First-principles data

crystal; symmetry; functional; remark; result
Cl6KLiMo; #9; HSE06; -; highest Mo on-site moment magnitude within atom-centered spheres 1.39 μ_B
O14Sr5V3; #176; HSE06; -; highest O on-site moment magnitude within atom-centered spheres 0.34 μ_B
nickel metaphosphate; #15; HSE06; -; highest Ni on-site moment magnitude within atom-centered spheres 1.75 μ_B
CrIO8S2; #12; HSE06; -; highest Cr on-site moment magnitude within atom-centered spheres 2.45 μ_B
Ba3O6Ti2; #139; HSE06; -; highest Ti on-site moment magnitude within atom-centered spheres 0.29 μ_B
AgGe2HfO7; #5; HSE06; -; highest Ag on-site moment magnitude within atom-centered spheres 0.54 μ_B
K2HgF6; P-3m1; HSE06; -; "highest Hg on-site moment magnitude within atom-centered spheres 0.59 μ_B; highest F on-site moment magnitude within atom-centered spheres 0.24 μ_B"
CsF6MnRb; #216; HSE06; -; highest Mn on-site moment magnitude within atom-centered spheres 2.54 μ_B
CrMoO7V; #2; HSE06; -; highest Cr on-site moment magnitude within atom-centered spheres 2.38 μ_B
Cl6FeMnRb2; #71; HSE06; -; "highest Mn on-site moment magnitude within atom-centered spheres 4.44 μ_B; highest Fe on-site moment magnitude within atom-centered spheres 3.58 μ_B"
BaCa2CoF8; #10; HSE06; -; highest Co on-site moment magnitude within atom-centered spheres 2.71 μ_B
ordered CuBr0.5Cl1.5; #12; HSE06; -; "highest Cu on-site moment magnitude within atom-centered spheres 0.66 μ_B; highest Br on-site moment magnitude within atom-centered spheres 0.17 μ_B; highest Cl on-site moment magnitude within atom-centered spheres 0.15 μ_B"
TlCdMoF6; P-31c; HSE06; -; highest Mo on-site moment magnitude within atom-centered spheres 1.76 μ_B
Ca6N5Ru; #63; HSE06; -; "highest Ru on-site moment magnitude within atom-centered spheres 0.46 μ_B; highest N on-site moment magnitude within atom-centered spheres 0.12 μ_B"
Ba2CuO5Tl; #123; HSE06; -; "highest Cu on-site moment magnitude within atom-centered spheres 0.49 μ_B; highest O on-site moment magnitude within atom-centered spheres 0.25 μ_B"
F6NiRh; #149; HSE06; -; "highest Ni on-site moment magnitude within atom-centered spheres 1.77 μ_B; highest Rh on-site moment magnitude within atom-centered spheres 0.64 μ_B"
ScMoO2; C2/c; HSE06; -; highest Mo on-site moment magnitude within atom-centered spheres 1.91 μ_B
B2O6PaRb2; #166; HSE06; -; highest Pa on-site moment magnitude within atom-centered spheres 0.80 μ_B
CuMg30NiO32; #123; HSE06; -; "highest Ni on-site moment magnitude within atom-centered spheres 1.71 μ_B; highest Cu on-site moment magnitude within atom-centered spheres 0.77 μ_B"
Cs3O4Pt; #139; HSE06; -; "highest Pt on-site moment magnitude within atom-centered spheres 0.90 μ_B; highest O on-site moment magnitude within atom-centered spheres 0.40 μ_B"
gillespite I (BaFeO10Si4); -; HSE06; -; highest Fe on-site moment magnitude within atom-centered spheres 3.46 μ_B
BaFe4O8Sr; #44; HSE06; -; highest Fe on-site moment magnitude within atom-centered spheres 3.71 μ_B
FeO6PdSr2; #148; HSE06; -; "highest Fe on-site moment magnitude within atom-centered spheres 3.88 μ_B; highest O on-site moment magnitude within atom-centered spheres 0.17 μ_B; highest Pd on-site moment magnitude within atom-centered spheres 0.11 μ_B"
Br7Cu2Pb2; #12; HSE06; -; "highest Cu on-site moment magnitude within atom-centered spheres 0.31 μ_B; highest Br on-site moment magnitude within atom-centered spheres 0.13 μ_B"
ScTiN; Pnma; HSE06; -; highest Ti on-site moment magnitude within atom-centered spheres 0.36 μ_B
CMnNaO7P; #4; HSE06; -; highest Mn on-site moment magnitude within atom-centered spheres 2.72 μ_B
Mn2Sn(PO4)3; R-3c; HSE06; -; highest Mn on-site moment magnitude within atom-centered spheres 3.77 μ_B
CCo2SiSnY2; #8; HSE06; -; highest Co on-site moment magnitude within atom-centered spheres 1.41 μ_B
MgIn6WO12; P-1; HSE06; -; highest W on-site moment magnitude within atom-centered spheres 0.92 μ_B
IrLiNd2O6; #14; HSE06; 4f moments left out; "highest Ir on-site moment magnitude within atom-centered spheres 0.89 μ_B; highest O on-site moment magnitude within atom-centered spheres 0.18 μ_B"
NiO6RuSr2; #87; HSE06; -; "highest Ni on-site moment magnitude within atom-centered spheres 1.71 μ_B; highest Ru on-site moment magnitude within atom-centered spheres 1.11 μ_B; highest O on-site moment magnitude within atom-centered spheres 0.21 μ_B"
K3N2NaO6; #164; HSE06; -; "highest N on-site moment magnitude within atom-centered spheres 0.28 μ_B; highest O on-site moment magnitude within atom-centered spheres 0.10 μ_B"